Computed values

- SbCl$_4$F [I-4]: r2SCAN+rVV10 hole mass (in the ab plane) 28 m_e, hole mass (along c) 31 m_e
- OsSbAs [Pmn2$_1$]: r²SCAN hole mass (along c) 0.94 m_e, hole mass (along a) 1.0 m_e, hole mass (along b) 1.1 m_e
- YCuMgSe3 [Cmcm]: r²SCAN hole mass (along c) 0.40 m_e, hole mass (along a) 0.99 m_e, hole mass (along b) 1.8 m_e
- SrMn(SeO3)2 [P21/c]: r2SCAN+U hole mass (at 4° from c) 32 m_e
- Na$_2$Mg$_2$AsP [P4mm]: r²SCAN hole mass (in the ab plane) 0.52 m_e, hole mass (along c) 3.1 m_e
- Ca$_3$Mn$_2$N$_4$ [Pnna]: r²SCAN hole mass (along b) 1.2 m_e, hole mass (along c) 1.5 m_e, hole mass (along a) 2.3 m_e
- BaYCuS3 [P21/m]: r²SCAN hole mass (along b) 0.57 m_e, hole mass (at 8° from [101]) 12 m_e
- Sr$_3$TeO$_4$Br$_2$ [Amm2]: r²SCAN hole mass (along b) 2.4 m_e, hole mass (along a) 2.5 m_e, hole mass (along c) 14 m_e